Computed values

[DFT-HSE06] Ca1 F4 Zn1 [I4₁/a], temperature: 300: κ_L along the highest-κ_L direction (BTE, HSE06, 300 K) = 2.51 W/m·K, mean phonon thermal conductivity κ_ph at 300 K for isotopically pure material (Boltzmann transport, HSE06) = 2.35 W/m·K, τ_4ph⁻¹/τ_tot⁻¹ for heat-carrying phonons at T = 300 K (HSE06, Boltzmann equation) = 14.6 %, κ-weighted median phonon MFP (HSE06, BTE, 300 K) = 5.3 nm, a-axis lattice thermal conductivity at 300 K (BTE, HSE06) = 2.51 W/m·K, BTE-calculated LTC along the b axis at 300 K using HSE06 = 2.51 W/m·K
[DFT-HSE06] DyTaO4 [P2/c]: κ_L along the highest-κ_L direction (BTE, HSE06, 300 K) = 7.68 W/m·K
[DFT-HSE06] Cs1 Cu1 P1 Se2 Te1 [P2₁/c]: κ_L along the highest-κ_L direction (BTE, HSE06, 300 K) = 0.58 W/m·K
[DFT-HSE06] B1 Ge1 La1 O5 [P3₁]: κ_L along the highest-κ_L direction (BTE, HSE06, 300 K) = 4.86 W/m·K
[DFT-HSE06] pyrochlore Cd₂Ta₂O₇: κ_L along the highest-κ_L direction (BTE, HSE06, 300 K) = 1.96 W/m·K
[DFT-HSE06] Cd1 In1 P1 S1 [R3m], temperature: 300: κ_L along the highest-κ_L direction (BTE, HSE06, 300 K) = 20.34 W/m·K, mean phonon thermal conductivity κ_ph at 300 K for isotopically pure material (Boltzmann transport, HSE06) = 20.81 W/m·K, τ_4ph⁻¹/τ_tot⁻¹ for heat-carrying phonons at T = 300 K (HSE06, Boltzmann equation) = 21.1 %, κ-weighted median phonon MFP (HSE06, BTE, 300 K) = 271.5 nm, a-axis lattice thermal conductivity at 300 K (BTE, HSE06) = 20.34 W/m·K, BTE-calculated LTC along the b axis at 300 K using HSE06 = 20.34 W/m·K
[DFT-HSE06] K2NiF4-type Ca₂SiO₄: κ_L along the highest-κ_L direction (BTE, HSE06, 300 K) = 16.85 W/m·K
[DFT-HSE06] Cr1 Cs1 F3 O3 V1 [Pnma], temperature: 300 (remark: without scattering by spins): κ_L along the highest-κ_L direction (BTE, HSE06, 300 K) = 2.02 W/m·K, mean phonon thermal conductivity κ_ph at 300 K for isotopically pure material (Boltzmann transport, HSE06) = 1.84 W/m·K, a-axis lattice thermal conductivity at 300 K (BTE, HSE06) = 2.02 W/m·K, BTE-calculated LTC along the b axis at 300 K using HSE06 = 1.88 W/m·K, c-axis κ_l at T = 300 K obtained by solving the BTE at the HSE06 level = 1.58 W/m·K